PBEsol gives orthorhombic Zr2TiCo3Cu6 (Fmmm) a cell volume per atom of 13 Å³ per atom. HSE06 gives ScHfSb (P4/nmm) a cell volume per atom of 23 Å³ per atom.